formula, space group, case, functional, remark, result
Ag4 Au1 Ba2 Ga3, "P-4m2, #115", -, r2SCAN meta-GGA, -, theoretical density 7.77 g/cm^3
C1 N3 O2 Zr6, "C2/m, #12", -, r2SCAN meta-GGA, -, shear modulus G 125 GPa; elastic modulus (E) 317 GPa; Poisson ratio 0.27; theoretical density 7.14 g/cm^3; K 230 GPa; Ranganathan–Ostoja-Starzewski anisotropy index 0.52
BaSc(AsO4)2, C2/m, -, r2SCAN meta-GGA, -, absolute value of the nuclear quadrupole coupling constant of scandium 5.83 MHz; highest-frequency Sc NQR line 1.24 MHz; principal EFG component Vzz at the As site 4.89 ×10²¹ V/m²; EFG asymmetry parameter η at the As site 0.99; absolute value of the nuclear quadrupole coupling constant of arsenic 36.7 MHz; highest-frequency As NQR line 21.1 MHz
SrRu2As2, I4/mmm, -, DFT (PBEsol), -, N(E) within ~0.2 eV of EF 0.341 states/eV per atom
BaCuCrTe3, P21/m, at 300 K, r²SCAN+rVV10, -, κL along a in a single 100 nm grain 0.84 W m⁻¹ K⁻¹; lattice thermal conductivity κL of an individual 100 nm crystallite along the b axis 2.1 W m⁻¹ K⁻¹; intragrain lattice thermal conductivity along c for a grain size of 100 nm 0.87 W m⁻¹ K⁻¹
C2 Ca1, "P4_2/mnm, #136", -, rVV10, -, computed Eg 1.8 eV
NaNiTc2O8, C2/m, -, HSE06 hybrid DFT, -, computed energy gap for one spin direction 4.05 eV
W5Mo3, R32, -, r2SCAN meta-GGA, -, N(E) within ~0.4 eV of EF 0.460 states/eV per atom
Mn3(PO4)2, P21/c, -, r²SCAN+U, -, B/G ratio 2.60; longitudinal wave velocity 5.63 km/s; transverse wave speed cT 2.84 km/s; average speed of sound 3.18 km/s; Debye characteristic temperature 398 K; minimum lattice contribution to the thermal conductivity 1.1 W m⁻¹ K⁻¹
In2Ta2NbS6, R32, -, r2SCAN meta-GGA, -, Fermi-level density of states 0.25 per eV per atom
Ag1 Au2, "Cmcm, #63", -, r2SCAN meta-GGA, -, ρλ along the worst axis 11.1 ×10⁻¹⁶ Ω m²
Ca2 Li3 S6 U1, "C2/m, #12", -, HSE06 hybrid DFT, -, computed direct band gap 2.97 eV
Ag2 Ba1 S3 Sn1 Te1, "P1, #1", n-type carriers, r²SCAN with spin–orbit coupling, "The undoped crystal's own electrons and holes change the coefficient by 10 μV/K or more up to 10¹⁸ per cm³ at 900 K, and the second set's often at heavier doping and lower temperature too. Those values hang on the gap, and on giving electrons and holes the same relaxation time. r2SCAN usually makes a gap too narrow. HSE06 gives these bands a gap of 1.31 eV", (S²σ/τ)_max at T = 300 K 9.7 ×10¹⁰ W/(m K² s); (S²σ/τ)_max at T = 600 K 22 ×10¹⁰ W/(m K² s); (S²σ/τ)_max at T = 900 K 28 ×10¹⁰ W/(m K² s)
Fe2 Pd8 Sn1, "C2/m, #12", -, r2SCAN meta-GGA, -, net magnetic moment μ 0.7 μ_B/atom
Ba2GeS4, Pnma, -, r²SCAN+rVV10, -, effective mass of holes in the b direction 0.34 m_e; c-axis hole effective mass 3.0 m_e; hole eff. mass (a direction) 6.0 m_e
Li4 Pa1 S4, "C2/m, #12", -, r2SCAN meta-GGA, -, heat of formation -1.6 eV per atom